PBEsol predicts that antifluorite disodium sulfide (+2% biaxial strain in the (001) plane) has a calculated bandgap of 2.30 eV.
r2SCAN predicts that rock-salt HfN [Fm-3m] (at 5 GPa) has a calculated bandgap of 0.00 eV. Experimentally, HfN (Fm-3m) at ambient pressure has a band gap of 0 eV (a metal, no gap).